Computed values

At the DFT (r2SCAN) level, SnSi₂ (P3m1) shows a conventional cell volume of 148.3 Å³, a number of atoms in the cell of 6 and a volume per atom of 24.72 Å³. According to r2SCAN+D4, Pt₅Te₂Cl₈ (C2/m) has a volume of the conventional unit cell of 739.8 Å³ and a number of formula units Z of 2. According to DFT (r2SCAN), ReIn₈Mg₇F₄₀ (P1̄) has a conventional cell volume of 749.8 Å³ and a number of atoms in the cell of 56. According to PBE+D3(BJ), Sn₃S₂Se₄ (C2/m) has a unit cell volume (Z = 2) of 443.1 Å³. At the DFT (r2SCAN) level, CoZrP (Pnma) shows a volume of the unit cell (12 atoms) of 165.5 Å³. According to DFT (PBEsol), Ta₂ZrC₃ (P3̄m1) has a cell volume of 68.79 Å³ and a number of formula units Z of 1. According to r2SCAN+SOC, Ga₅InBSb₇ (R3m) has a unit cell volume (hexagonal axes, 42 atoms) of 1184 Å³ and a volume per atom of 28.18 Å³. According to DFT (PBEsol), Ga₃InN₄ (R3m) has a unit cell volume (hexagonal axes) of 296.7 Å³ and a number of atoms in the cell of 24. According to DFT (r2SCAN), Ga₄Fe₁₀V₅Ge (I4/m) has a cell volume of 483.6 Å³, a number of atoms in the cell of 40 and a volume per atom of 12.09 Å³. According to DFT (r2SCAN), Ni₂Ge (C2/c) has a unit-cell volume (24 atoms) of 289.0 Å³. According to hybrid DFT (HSE06), SrIr4In2Ge4 (I-42m) has a unit cell volume of 420.0 Å³ and a number of atoms in the cell of 22. At the DFT (r2SCAN) level, Ag₂Ti₂C (R3̄m) shows a unit-cell volume (hexagonal axes) of 222.6 Å³ and a number of atoms in the cell of 15. According to MACE-MPA-0 (machine-learned potential), beta-tin-type InSb (I-4m2) has a unit cell volume (Z = 2) of 112.9 Å³ and a volume per atom of 28.22 Å³. According to DFT (LDA), Ga₃AuSc₃Ge₂ (P6̄2m) has a volume of the unit cell (9 atoms) of 154.5 Å³ and a volume per atom of 17.16 Å³. According to DFT (r2SCAN), Hg₃Li (P6₃/mmc) has a unit cell volume of 171.8 Å³ and a number of formula units Z of 2. At the DFT (r2SCAN) level, CaB₂O₃F₂ (P31m) shows a cell volume of 73.92 Å³, a number of formula units Z of 1 and a volume per atom of 9.240 Å³.